First-principles data

PET-MAD-S 1.6 (machine-learned potential) gives ZnCd2S2Se (P3m1) a V/N of 24.4 A^3/atom.
r2SCAN with HSE06 band edges predicts that a germanium vacancy (V_{Ge}) in Li4GeO4 (Cmcm) (growth conditions giving the lowest defect formation energy) (remark: further charges may be stable) has a formation energy in the +3 charge state with the Fermi level at the valence band maximum of 1.57 eV, a formation energy in the +2 charge state with the Fermi level at the valence band maximum of 1.66 eV, a formation energy in the +1 charge state with the Fermi level at the valence band maximum of 3.29 eV, a formation energy in the 0 charge state with the Fermi level at the valence band maximum of 5.10 eV, a formation energy in the -1 charge state with the Fermi level at the valence band maximum of 7.23 eV and a formation energy in the -2 charge state with the Fermi level at the valence band maximum of 10.63 eV.
r2SCAN predicts that Pt2CoHf (P4/mmm) has an elastic shear modulus of 115 GPa, a Young's modulus E of 293 GPa, a lateral contraction ratio ν of 0.28, a mass density of 17.2 g/cm^3, a bulk modulus (K) of 217 GPa and a universal anisotropy of 0.33.
r2SCAN+rVV10 predicts that NiAuBi4 (C2/c) has a spectral width of the indefinite-permittivity range of 0.00 eV and a mean imaginary part of the interband dielectric function from 800 to 2500 nm of 57.
r2SCAN+rVV10 predicts that NpCa2RbBr8 (P2/m) has a net spin moment of 0.00 μ_B/atom.
r2SCAN gives Sc5InAl4 (P4/mmm) (remark: metallic, and in good metals electrons carry most of the heat) a B/G of 1.97, a longitudinal acoustic velocity of 5.96 km/s, a vt of 3.28 km/s, an average elastic wave velocity vm of 3.66 km/s, a θD of 402 K and an amorphous limit of the lattice thermal conductivity of 0.95 W/(m·K).
r2SCAN+rVV10 predicts that ordered ZnSe0.5S0.5 (P3m1) has a mean sound velocity (Debye average) of 2.85 km/s, a fastest elastic wave speed in any crystal direction of 5.44 km/s, a speed of the slowest acoustic mode in its slowest direction of 2.33 km/s, a polycrystalline specific acoustic impedance ρv_L of 23.6 MRayl and a κ_min (Cahill, 300 K) of 0.68 W/(m·K).
r2SCAN predicts that SnLa7 (Fm-3m) has a reflectivity (450 nm) of 65 %, a reflectivity (550 nm) of 71 %, a reflectivity (633 nm) of 67 % and a reflectivity (650 nm) of 67 %.
r2SCAN predicts that YbPdIn2 (Cmcm) has a ħω_p (intraband, unscreened) of 4.08 eV, a smallest eigenvalue of the unscreened plasma frequency tensor of 3.87 eV, a lowest-energy plasmon of 11.42 eV, a Q_LSP (−ε′/ε″) at 633 nm of 0.21, a solar-weighted absorptance of an optically thick sample of 38 % and a VLT (10 nm film) of 27 %.
r2SCAN+U+rVV10 gives MnCa3I8 (R-3m) a MFA critical temperature Tc of 1.9 K, a Curie–Weiss temperature of -5.6 K and a magnon bandwidth W of 0.39 meV.
HSE06 predicts that CaAgSeI (R-3m) has a computed smallest direct gap of 2.55 eV, a computed energy gap including spin-orbit interaction of 2.40 eV and a computed spin-orbit-corrected direct band-gap energy of 2.40 eV.
r2SCAN gives AlAu3Mn2 (Cmmm) an average Bader charge of Mn of 0.96 e, an average Bader charge of Au of -1.25 e and an average Bader charge of Al of 1.83 e.